Calculated properties

WC run on CaCsH4Rb (Cmcm, #63) (remark: doubtful: it includes the strain energy of another functional's geometry) finished: enthalpy of mixing ΔH_mix from the I4/mmm end members Cs2CaH4 and Rb2CaH4 = 2.564 meV per atom